First-principles data

| Compound | Functional | Remark | Result |
|---|---|---|---|
| rhombohedral MgPSe3(0001) deposited on trigonal SrMg2N2(0001) | r2SCAN+rVV10 with HSE06 band edges | - | band offset VBM(MgPSe3) − VBM(SrMg2N2) -2.19 eV; band offset CBM(MgPSe3) − CBM(SrMg2N2) -2.14 eV |
| Amm2 BaTiO3(010) on F-43m GaAs(110) | r2SCAN+rVV10 with HSE06 band edges | - | band offset VBM(BaTiO3) − VBM(GaAs) -3.47 eV; band offset CBM(BaTiO3) − CBM(GaAs) -1.26 eV |
| cubic CdF2(110) deposited on tetragonal CuInS2(110) | r2SCAN+rVV10 with HSE06 band edges | - | band offset VBM(CdF2) − VBM(CuInS2) -4.04 eV; band offset CBM(CdF2) − CBM(CuInS2) -0.00444 eV |
| tetragonal BaHfN2(001) deposited on tetragonal AgAlS2(101) | r2SCAN+rVV10 with HSE06 band edges | - | band offset VBM(BaHfN2) − VBM(AgAlS2) 1.76 eV; band offset CBM(BaHfN2) − CBM(AgAlS2) 0.71 eV |
| I41/amd ZrSiO4(100) on R-3m BaNiF6(11-20) | r2SCAN+rVV10 with HSE06 band edges | - | band offset VBM(ZrSiO4) − VBM(BaNiF6) 1.87 eV; band offset CBM(ZrSiO4) − CBM(BaNiF6) 4.38 eV |
| monoclinic LaNbO4(110) deposited on trigonal CaMg2As2(10-11) | r2SCAN+rVV10 with HSE06 band edges | - | band offset VBM(LaNbO4) − VBM(CaMg2As2) -3.18 eV; band offset CBM(LaNbO4) − CBM(CaMg2As2) 0.239 eV |
| rhombohedral B6P(10-11) deposited on rhombohedral GeTe(11-20) | r2SCAN+rVV10 with HSE06 band edges | - | band offset VBM(B6P) − VBM(GeTe) -1.70 eV; band offset CBM(B6P) − CBM(GeTe) 0.80 eV |
| foordite SnNb2O6(100) deposited on orthorhombic Ca2SiO4(010) | r2SCAN+rVV10 with HSE06 band edges | - | band offset VBM(SnNb2O6) − VBM(Ca2SiO4) 2.05 eV; band offset CBM(SnNb2O6) − CBM(Ca2SiO4) -1.40 eV |
| monoclinic Ba3As14(010) deposited on CaFe2O4-type SrY2O4(001) | r2SCAN+rVV10 with HSE06 band edges | - | band offset VBM(Ba3As14) − VBM(SrY2O4) 2.25 eV; band offset CBM(Ba3As14) − CBM(SrY2O4) -1.30 eV |
| orthorhombic SrZnO2(001) deposited on hexagonal MoSe2(0001) | r2SCAN+rVV10 with HSE06 band edges | - | band offset VBM(SrZnO2) − VBM(MoSe2) -1.37 eV; band offset CBM(SrZnO2) − CBM(MoSe2) 1.08 eV |
| tetragonal K2MgH4(001) deposited on cubic InP(110) | r2SCAN+rVV10 with HSE06 band edges | - | band offset VBM(K2MgH4) − VBM(InP) -1.60 eV; band offset CBM(K2MgH4) − CBM(InP) 1.62 eV |
| tetragonal AgAlS2(103) deposited on tetragonal CuInS2(103) | DFT-HSE06 | not checked against measurements | band offset VBM(AgAlS2) − VBM(CuInS2) -0.92 eV; band offset CBM(AgAlS2) − CBM(CuInS2) 1.08 eV |